DFT results

- La2Ir2Al2Ga (No. 12): optB88-vdW cell volume 298.7 Å³, number of atoms in the cell 14
- CaCd3O4 (No. 47): HSE06 cell volume (Z = 1) 105.4 Å³
- CaAu4Cd2 (No. 139): r2SCAN cell volume 284.2 Å³, number of atoms in the cell 14, volume per atom 20.30 Å³
- LiRhZn2 (Fm-3m): r2SCAN cell volume (Z = 4) 211.5 Å³
- Ta2ReSi (No. 133): r2SCAN cell volume (32 atoms) 502.1 Å³
- Pb3MgO (No. 221): PBEsol cell volume (5 atoms) 122.3 Å³
- LaScAu2Ga2 (No. 12): HSE06 cell volume 253.5 Å³, number of formula units Z 2
- Cd4SSe2Te (P-4m2): HSE06 cell volume 236.3 Å³, number of formula units Z 1
- LaPdGe (P4/nmm): r2SCAN cell volume 137.8 Å³, number of formula units Z 2
- HfTe2 (No. 186): LDA cell volume 168.8 Å³, number of formula units Z 2
- In4AlSb5 (No. 160): MACE-MPA-0 (machine-learned potential) cell volume (hexagonal axes) 1044 Å³, number of formula units Z 3
- Cu: SevenNet-0 (machine-learned potential) cell volume 47.15 Å³, number of atoms in the cell 4
- TiNbN (Pmmn): r2SCAN cell volume (Z = 2) 77.28 Å³
- FeNi5 (No. 123): MACE-MPA-0 (machine-learned potential) cell volume 66.64 Å³, number of formula units Z 1
- BeZn2Te3 (Imm2): PBEsol cell volume 309.7 Å³, number of atoms in the cell 12
- Zn3SSe2 (No. 63): MACE-MPA-0 (machine-learned potential) cell volume 723.2 Å³, number of atoms in the cell 24
- La2Ir3CuSb4 (P-4m2): r2SCAN cell volume 219.6 Å³, number of atoms in the cell 10, volume per atom 21.96 Å³
- PbAcCuS3 (No. 63): r2SCAN cell volume 598.1 Å³, number of atoms in the cell 24
- Rh3ReAs4 (Pm): AM05 cell volume 124.5 Å³, number of formula units Z 1
- epsilon-Cu3Sn (No. 59): HSE06 cell volume (Z = 2) 115.4 Å³, volume per atom 14.42 Å³
- cubic Laves phase NdPt2: PBE+D3 cell volume 460.1 Å³, number of atoms in the cell 24, volume per atom 19.17 Å³
- vacancy-ordered double perovskite Rb2TeBr6: r2SCAN cell volume 1283 Å³, number of atoms in the cell 36
- beta-NaFeO2: r2SCAN+D4 cell volume 221.9 Å³, number of atoms in the cell 16
- Sr4BiSe2 (Cmcm): r2SCAN+rVV10 cell volume 987.0 Å³, number of formula units Z 4
- Cd3ZnCl8 (No. 12): MACE-MPA-0+D3(BJ) (machine-learned potential) cell volume 574.9 Å³, number of formula units Z 2
- ZnAl2GeN4 (No. 36): r2SCAN cell volume (32 atoms) 347.2 Å³, volume per atom 10.85 Å³
- YGa2AlN4 (Pm): PET-MAD-S 1.6 (machine-learned potential) cell volume (Z = 1) 101.3 Å³
- LiPdBe2 (No. 225): r2SCAN cell volume 170.4 Å³, number of atoms in the cell 16
- Zr4MoN5 (No. 166): rMS-RPBEl cell volume (hexagonal axes, 30 atoms) 350.5 Å³, volume per atom 11.68 Å³
- KIF5(HF2) (No. 38): r2SCAN cell volume (Z = 2) 293.8 Å³
- Cu2Te (No. 225): HSE06+D3 cell volume (12 atoms) 220.0 Å³
- Lu2Pt2Ga (No. 12): r2SCAN cell volume (Z = 2) 196.6 Å³